DFT results

| formula | symmetry | method | cell volume V (12 atoms) [Å³] |
|---|---|---|---|
| TlAsS4 | Pnc2 | rev-vdW-DF2 | 273.8 |